| Crystal | Symmetry | Functional | Remark | Result |
|---|---|---|---|---|
| sodium antimonate | No. 167 | DFT (r2SCAN) | - | total magnetic moment 0.00 μB per formula unit |
| CdPo | F-43m | hybrid DFT (HSE06) | - | total spin moment 0.00 μB per formula unit |
| tungsten(VI) oxide | No. 107 | r2SCAN+D4 | - | total magnetic moment per formula unit 0.00 μB |
| RuRhCo | No. 25 | DFT (r2SCAN) | another spin order may be lower | net magnetic moment per formula unit 2.62 μB |
| FeVSbO6 | No. 102 | hybrid DFT (HSE06) | - | total magnetic moment 0.00 μB per formula unit |
| VMo5 | Cmmm | DFT (r2SCAN) | - | magnetic moment 0.00 μB per formula unit |
| Rb2NaFeF5 | No. 127 | DFT (r2SCAN) | another spin order may be lower | total spin moment 4.00 μB per formula unit |
| Ta4WMo2As2 | No. 139 | r2SCAN+rVV10 | - | magnetic moment 0.00 μB/formula unit |
| La2RuCuSb4 | P-4m2 | DFT (PBE) | - | total magnetic moment 0.36 μB/formula unit |
| CrCu8 | No. 139 | HISS | another spin order may be lower | magnetic moment per formula unit 4.52 μB |
| K2NpTaO6 | No. 225 | DFT (r2SCAN) | - | total magnetic moment 0.00 μB/formula unit |
| Y3IrO | No. 63 | DFT (r2SCAN) | - | magnetic moment 0.00 μB/formula unit |
| CsCuTiF7 | No. 63 | r2SCAN+U | - | magnetic moment 0.00 μB per formula unit |
| ScNbGe | No. 129 | DFT (r2SCAN) | - | magnetic moment 0.62 μB/formula unit |
| Co5In2Ni | No. 160 | DFT (r2SCAN) | another spin order may be lower | magnetic moment 9.77 μB per formula unit |
| Fe5Ge4 | No. 87 | DFT (r2SCAN) | - | total spin moment 10.28 μB per formula unit |